We ran HSE06 + spin-orbit coupling on holes in the valence band of apatite-type Ba₁₀(PO₄)₆S (remark: The holes are so heavy that they may hop rather than move in bands, which the calculation assumes) and found that its Seebeck coefficient at 900 K (doping 1e+18 per cm³) is 743 μV/K, its Seebeck coefficient at 900 K (doping 1e+19 per cm³) is 544 μV/K, its Seebeck coefficient at 900 K (doping 1e+20 per cm³) is 345 μV/K and its Seebeck coefficient at 900 K (doping 1e+21 per cm³) is 133 μV/K.
When Cu2HgTiSSe3 (space group Cm) (+4.5% shear strain between [001] and [010]) is calculated with r2SCAN+SOC, the energy relative to the unstrained cell is 2.416 meV/atom and the shear stress is 0.768 GPa.
When amorphous Ge25Se55Te20 is calculated with r2SCAN+rVV10 (remark: a learned potential made the glass), the harmonic heat capacity (500 K) is 0.281 J/(g K) and the harmonic heat capacity (600 K) is 0.283 J/(g K).
We ran GGA-PBEsol on CsRb₂ReO₄ (space group No. 113) and found that its energy relative to the I-4 order is -1.951 meV/atom and its hole mass (harmonic mean over directions) is 3.648 m_e.
We ran r²SCAN on Na6Bi2Mg2HgCdO12 (space group P2) and found that its magnetic moment is 0.00 μB per atom.
We ran r²SCAN on Sr₂BiIn₃O₈ (space group No. 160) (at T = 600 K) and found that its lattice thermal conductivity (a) is 2.5 W/(m K), its lattice thermal conductivity (b) is 2.5 W/(m K) and its lattice thermal conductivity (c) is 2.0 W/(m K).
When Tc₂Os₃C (space group No. 164) is calculated with r²SCAN, the volume is 12.6 Å³ per atom.
When BaMg₂Bi₂(0001) surface (space group No. 164) (terminated by a half-occupied layer of Ba over Bi) is calculated with r2SCAN+rVV10 (remark: The ionisation energy lies outside the usual range, so it may be wrong), the surface energy is 0.81 J/m².